Compound; Space group; Method; Remark; Result
hexagonal HfRu6Zn; P-6m2; DFT (PBEsol); -; "volume of the conventional unit cell 113.3 Å³; number of atoms in the cell 8"
rhombohedral ordered Mg0.5Cd0.5SnO3; R3; SevenNet-0+D3(BJ) (machine-learned potential); -; volume of the conventional unit cell (hexagonal axes, 30 atoms) 369.4 Å³
monoclinic ordered Cs0.5K0.5ScTe2; C2/m; r2SCAN meta-GGA; -; "volume of the conventional unit cell 1111 Å³; number of atoms in the cell 32; volume per atom 34.72 Å³"
GeSiN2; P-6m2; rev-vdW-DF2; -; "volume of the conventional unit cell 47.45 Å³; number of formula units Z 1"
orthorhombic RhNiCuAl3; Cmcm; r2SCAN+rVV10; -; "volume of the conventional unit cell (Z = 4) 308.6 Å³; volume per atom 12.86 Å³"
trigonal ordered WNbS0.5Se3.5; P3m1; GFN1-xTB (tight binding); -; volume of the conventional unit cell (12 atoms) 216.7 Å³
orthorhombic Hf3Fe; Pnma; MS0; -; volume of the conventional unit cell (Z = 4) 300.9 Å³
tetragonal Li2BaCrO4; I-42m; LC-ωPBE; -; "volume of the conventional unit cell (16 atoms) 206.5 Å³; volume per atom 12.90 Å³"
orthorhombic Zr23NbN12; Pmm2; r2SCAN meta-GGA; -; volume of the conventional unit cell (36 atoms) 576.4 Å³
monoclinic NbAl; Cm; r2SCAN meta-GGA; -; "volume of the conventional unit cell 201.0 Å³; number of atoms in the cell 12"
monoclinic RhCu2Al6; C2/m; DFT (PBE); -; "volume of the conventional unit cell 298.9 Å³; number of formula units Z 2"
tetragonal MnNi2Mg3; P4/mmm; HSE06 hybrid DFT; "not the ground state; doubtful: it relaxed to a cell whose proportions differ from the given one's by over 8%"; "volume of the conventional unit cell 96.34 Å³; number of formula units Z 1"